First-principles data

crystal & symmetry & case & functional & remark & result \\
\hline
BaCuP & P2$_1$3 & - & r²SCAN & - & shortest Cu–P distance 2.36 Å; shortest Ba–P distance 3.15 Å \\
rutile SnO2 & P42/mnm & F on O's site next to N on O's site & r²SCAN & F_O–N_O(+6) can rearrange into a lower defect; F_O–N_O(+6) may not be converged; F_O–N_O(+5) may not be converged; the host may rearrange around F_O–N_O(+5); the host may rearrange around F_O–N_O(+6) & (6+/5+) thermodynamic transition level above the valence band edge -0.84 eV \\
Zn$_2$BeWN$_4$ & I$\bar{4}$ & - & HSE06 & - & computed direct gap E$_g$^dir 3.94 eV; computed band gap including spin-orbit coupling 3.56 eV \\
Ni6Ga2N & P4/mmm & - & r²SCAN & - & color coordinate L* 75; CIE 1976 a* coordinate 0.00; b* (CIELAB color) 5; chroma in the CIE L*a*b* colour space 5 \\
Nb5Ru & Cmmm & - & r²SCAN & - & atomic volume 17.1 Å^3/atom \\
cubic KCl(100)/cubic PbS(100) interface, coincidence cell 2 & - & - & r2SCAN+rVV10 & - & work per unit area to separate the interface into two free surfaces 0.269 J/m²; shortest nearest-neighbor distance across the interface 3.22 Å; interface dipole Δ -0.159 eV \\
Ti2O(PO4)2 & P-1 & - & r²SCAN & - & E above hull 34 meV per atom; E$_{coh}$ 6.02 eV per atom; density 2.52 g/cm3 \\
BaNiC & P2$_1$/m & - & r²SCAN & - & atomic volume 21.0 Å^3/atom \\